First-principles data

InGaAsBi (Cm, No. 8) by r2SCAN -> conventional cell volume (16 atoms) 482.2 Å³
ZrTiN2 (Cm, No. 8) by r²SCAN+D3(BJ)-ATM -> unit cell volume 344.2 Å³, number of formula units Z 8
PrNiHg (Cmcm) by r2SCAN -> unit-cell volume (Z = 4) 265.0 Å³
HfIr3B4 (P63/m) by r2SCAN -> volume of the conventional unit cell 174.6 Å³, number of formula units Z 2